Computed values

When C16H28N2O4 (space group P-1) is calculated with r2SCAN+rVV10, the shear modulus is 5.1 GPa, the Young's modulus is 13.5 GPa, the Poisson ratio is 0.32, the density is 1.30 g/cm³, the hydrostatic bulk modulus is 12.0 GPa and the universal anisotropy index is 4.3. We ran DFT-PBEsol on MgCd2Hg2O5 (space group C2/m) and found that its density of states within about 0.4 eV of the Fermi level is 0.118 states/eV per atom. We ran DFT-r2SCAN on Cu2GaSe3 (space group No. 44) and found that its band centre from the Fermi level (filled shells, Se 4p) is -3.37 eV. We ran DFT-HSE06 on interstitial Br in amorphous O0.6364Zr0.1818Al0.1818 (site-to-site average) (remark: this method failed its lab check; a learned potential made the glass) and found that its transition level above valence band (+1/0) is 2.24 eV, its transition level below conduction band (+1/0) is 3.04 eV, its transition level above valence band (0/-1) is 1.60 eV, its transition level below conduction band (0/-1) is 3.67 eV, its transition level above valence band (+1/-1) is 1.92 eV and its transition level below conduction band (+1/-1) is 3.35 eV. When CrMoP2 (space group No. 187) (P-6m2 chemical order, 6% hetero-pairs) is calculated with HSEsol, the theoretical band gap is 0.00 eV. We ran DFT-r2SCAN on Y2Ti4Cu3N3 (space group No. 15) and found that its states at the Fermi level is 0.65 per eV per atom. When Zn substituting for Co in Heusler MnCo2Si (space group Fm-3m) (1 in 16) is calculated with DFT-r2SCAN, the substitution energy is 1.82 eV. We ran DFT-r2SCAN on BaLaPt8B2 (space group No. 191) and found that its quadrupole coupling size (La) is 90.9 MHz, its highest NQR line (La) is 19.5 MHz and its field gradient's asymmetry (B) is 0.00. When La5Ru3Ga2 (space group No. 199) is calculated with DFT-r2SCAN, the nearest neighbours (Ru–Ga) is 2.63 Å and the nearest neighbours (La–Ru) is 2.80 Å. We ran r2SCAN+rVV10 on C18H10F2N2O4 (space group P-1) and found that its elastic constant (C24) is 2.5 GPa, its elastic constant (C25) is -0.3 GPa, its elastic constant (C26) is 1.1 GPa, its elastic constant (C34) is 10.2 GPa, its elastic constant (C35) is 5.7 GPa and its elastic constant (C36) is 1.9 GPa. We ran DFT-r2SCAN on Sr3Al3TaSi2O14 (space group No. 150) and found that its theoretical band gap is 5.28 eV. When La2RhAu3Ga4 (space group P-4m2) is calculated with DFT-r2SCAN, the interband ε2 (0.5 eV) is 93, the interband ε2 (0.75 eV) is 53, the interband ε2 (1 eV) is 36, the interband ε2 (1.25 eV) is 25, the interband ε2 (1.5 eV) is 19 and the interband ε2 (2 eV) is 18. When Sc6Ge2Te3S (space group No. 12) is calculated with DFT-HSE06, the theoretical band gap with spin-orbit coupling is 0.00 eV. We ran r2SCAN+D3(BJ) on Hf2TiSe4Te2 (space group No. 156) (+4.5% shear deformation between [11-20] and [0001]) and found that its density of states within about 0.2 eV of the Fermi level is 0.216 states/eV per atom, its energy relative to the unstrained cell is 1.831 meV/atom and its shear stress is 0.497 GPa. When LiPuBr3 (space group P21/m) is calculated with r2SCAN+rVV10, the mean electron mass is 16.00 m_e. When NiAs-type AlP(10-10) surface (18.6 Å thick film) is calculated with DFT-HSE06, the density of states within about 0.2 eV of the Fermi level is 0.089 states/eV per atom.